Simulation summary

We ran HSE06 on a (110)-oriented ZrBaGeO₅ surface (space group C2/c) (top layer O, then Ba, from the bulk band edges) and found that its surface ionization potential (IP) is 8.16 eV.
When a (101̄)-oriented SO₃ surface (space group P2₁/c) (top layer 2 O, then S, from the bulk band edges) is calculated with r2SCAN+rVV10, the surface ionization potential (IP) is 9.64 eV.
We ran HISS on a (010)-oriented Bi₂Sr₂O₂S₃ surface (space group C2/m) (4.0 Å film) and found that its surface ionization potential (IP) is 6.27 eV.
We ran HSE06 on a (010)-oriented WCoCa₂O₆ surface (space group P2₁/c) (top layer O, then O, from the bulk band edges) and found that its surface ionization potential (IP) is 6.81 eV.
When the (001) surface of MgZn3S4 (space group Pm) (ending in ZnS over ZnS and MgS, from the bulk band edges) is calculated with HSE06, the surface ionization potential (IP) is 6.89 eV.
We ran HSE06 on a (101)-oriented CdAg₂SiTe₂Se₂ surface (space group Fmm2) (top layer Se, then CdSi, from the bulk band edges) and found that its surface ionization potential (IP) is 6.32 eV.
When a (112̄0)-oriented TaScN₂ surface (space group P6₃/mmc) (6.1 Å film) is calculated with r²SCAN, the surface ionization potential (IP) is 3.51 eV.
We ran r2SCAN+rVV10 on a (010)-oriented cation-ordered wurtzite WZn₃N₄ surface and found that its surface ionization potential (IP) is 5.62 eV.
When a (101̄0)-oriented CrLiRb₂Br₆ surface (space group P3̄m1) (12.6 Å film) is calculated with MS1, the surface ionization potential (IP) is 5.95 eV.
When the (10-14) surface of NaLuS2 (space group R-3m) (ending in S over NaLu, from the bulk band edges) is calculated with HSE06, the surface ionization potential (IP) is 5.78 eV.
We ran r2SCAN+U on a (010)-oriented Ni₃Mo₂O₁₁Se surface (space group P1̄) (top layer Ni₃O₈, then 2 Mo, from the bulk band edges) and found that its surface ionization potential (IP) is 6.52 eV.
When a sheet of ordered Hf₀.₄Zr₀.₆Se₁.₄Te₀.₆ (space group Cm) (2 layers) is calculated with r²SCAN, the surface ionization potential (IP) is 5.13 eV.
We ran HSE06 on a (010)-oriented MgBiO₃ surface (space group P2₁/c) (top layer O, then 2 O, from the bulk band edges) and found that its surface ionization potential (IP) is 6.33 eV.
We ran r2SCAN+rVV10 on the (110) surface of Ag2Ga2Te3S (space group C2) (ending in S over Ga, from the bulk band edges) and found that its surface ionization potential (IP) is 5.49 eV.
We ran r²SCAN on a (111)-oriented HgF₂ surface (space group Fm3̄m) and found that its surface ionization potential (IP) is 8.14 eV.
When a (011)-oriented SnK₂O₃ surface (space group Pnma) is calculated with r²SCAN, the surface ionization potential (IP) is 3.66 eV.